First-principles data

Formula	Symmetry	System	Theory	Remark	Result
monoclinic BiAsO3	P21/c, monoclinic	-	r2SCAN	-	heat capacity at 50 K and constant volume 29.5 J/(mol K); heat capacity at 100 K and constant volume 55.5 J/(mol K); heat capacity at 200 K and constant volume 85.0 J/(mol K); heat capacity at 298 K and constant volume 100.5 J/(mol K); heat capacity at 600 K and constant volume 117.0 J/(mol K); heat capacity at 1000 K and constant volume 122.0 J/(mol K)
half-Heusler VCoSb	-	double counting: fixed, bands: pbesol, kelvin: 600	PBEsol+DMFT at 600 K with a fixed double counting	-	share of the density of states projected onto magnetic ions at the poorer gap edge in dynamical mean-field theory (0 if there is no gap or a wide band sets it) 0.00 %; electronic heat capacity coefficient by DMFT 44.1 mJ/(mol K²)
tetragonal NdPtSi	I41md, tetragonal	-	r2SCAN	4f levels left out	distance to the convex hull 0.0 meV/atom; N(E_F) 0.66 per eV per atom; band-structure Sommerfeld coefficient γ_band 4.71 mJ/(mol K²); crystallographic density D_x 9.53 g/cm³; formation enthalpy with spin-orbit coupling -1.225 eV atom⁻¹
Sr2Cu2CoO2Se2	I4/mmm	-	r2SCAN	-	heat capacity at 50 K and constant volume 75.6 J/(mol K); heat capacity at 100 K and constant volume 143.1 J/(mol K); heat capacity at 200 K and constant volume 191.7 J/(mol K); heat capacity at 298 K and constant volume 207.0 J/(mol K); heat capacity at 600 K and constant volume 219.6 J/(mol K); heat capacity at 1000 K and constant volume 222.3 J/(mol K)
orthorhombic V3CrIr4	Cmmm, orthorhombic	-	r2SCAN	-	distance to the convex hull 24 meV/atom; cohesion energy 6.24 eV atom⁻¹; N(E_F) 0.71 per eV per atom; band-structure Sommerfeld coefficient γ_band 13.44 mJ/(mol K²); crystallographic density D_x 14.77 g/cm³; formation enthalpy with spin-orbit coupling -0.492 eV atom⁻¹
triclinic FeRh2S4	P-1, triclinic	-1% strain applied along the [001] axis	PBEsol+DMFT	-	γ 20.419 mJ/(mol K²)
tetragonal MgAg2Ga2	I4/mmm, tetragonal	-	r2SCAN	-	distance to the convex hull 105 meV/atom; cohesion energy 2.62 eV atom⁻¹; N(E_F) 0.34 per eV per atom; band-structure Sommerfeld coefficient γ_band 4.00 mJ/(mol K²); crystallographic density D_x 6.75 g/cm³
BaCdS2	Pnma	-	r2SCAN, harmonic, at constant volume	-	constant-volume heat capacity at 298 K (r2SCAN, harmonic approximation) 94.8 J/(mol K)
Be5Sc	P6/mmm	-	PBEsol	-	lowest zone-center optical phonon frequency (negative if imaginary) 261.5 1/cm; mean coefficient of linear thermal expansion at room temperature 9.928 ×10⁻⁶ K⁻¹; linear thermal expansion coefficient perpendicular to the c axis at room temperature 10.48 ×10⁻⁶ K⁻¹; linear thermal expansion coefficient parallel to the c axis at room temperature 8.833 ×10⁻⁶ K⁻¹; overall Grueneisen parameter (T = 300 K) 1.172; C_p at room temperature 105.78 J/(mol K)
monoclinic CaLa3Ir	P21, monoclinic	-	r2SCAN	-	distance to the convex hull 40 meV/atom; cohesion energy 4.59 eV atom⁻¹; N(E_F) 0.90 per eV per atom; band-structure Sommerfeld coefficient γ_band 10.55 mJ/(mol K²); crystallographic density D_x 6.18 g/cm³; formation enthalpy with spin-orbit coupling -0.378 eV atom⁻¹
orthorhombic BaLaAgSi3	Fmmm, orthorhombic	-	r2SCAN	-	distance to the convex hull 26 meV/atom; cohesion energy 4.41 eV atom⁻¹; N(E_F) 0.56 per eV per atom; band-structure Sommerfeld coefficient γ_band 7.92 mJ/(mol K²); crystallographic density D_x 5.30 g/cm³
triclinic PtAu2In4	P-1, triclinic	-	r2SCAN	-	distance to the convex hull 85 meV/atom; cohesion energy 3.50 eV atom⁻¹; N(E_F) 0.38 per eV per atom; band-structure Sommerfeld coefficient γ_band 6.23 mJ/(mol K²); crystallographic density D_x 11.06 g/cm³; formation enthalpy with spin-orbit coupling -0.331 eV atom⁻¹
monoclinic Sc2PdGa2	C2/m, monoclinic	-	r2SCAN	-	distance to the convex hull 21 meV/atom; cohesion energy 4.35 eV atom⁻¹; N(E_F) 0.53 per eV per atom; band-structure Sommerfeld coefficient γ_band 6.20 mJ/(mol K²); crystallographic density D_x 6.00 g/cm³
ZrCuGa5	P4/mmm	-	r2SCAN	-	distance to the convex hull 81 meV/atom; cohesion energy 3.66 eV atom⁻¹; N(E_F) 0.35 per eV per atom; band-structure Sommerfeld coefficient γ_band 5.67 mJ/(mol K²); crystallographic density D_x 7.15 g/cm³
rorisite (CaClF)	P4/nmm	-	r2SCAN	-	lattice vibrational entropy at 50 K 4.8 J/(mol K); lattice vibrational entropy at 100 K 21.9 J/(mol K); lattice vibrational entropy at 200 K 57.0 J/(mol K); lattice vibrational entropy at 298 K 83.1 J/(mol K); lattice vibrational entropy at 600 K 132.6 J/(mol K); lattice vibrational entropy at 1000 K 170.4 J/(mol K)
tetragonal TiMnCo6	P4/mmm, tetragonal	+0.5% biaxial strain parallel to (001)	PBEsol+DMFT	-	γ 42.576 mJ/(mol K²)